Simulation summary

PET-OMAD-S (machine-learned potential) run on B1 NaCl finished: unit cell volume (Z = 4) = 176.6 Å³
r2SCAN run on CsLiCuAgBr4 [C2] (remark: doubtful: two programs disagree under PBEsol) finished: cell volume V (16 atoms) = 519.3 Å³
PBEsol run on SrMg5Pd2 [Immm] finished: unit-cell volume (Z = 2) = 360.0 Å³
HSE06 run on BiZnVO5 [P21/c] finished: volume of the unit cell = 455.4 Å³, number of atoms in the cell = 32, volume per atom = 14.23 Å³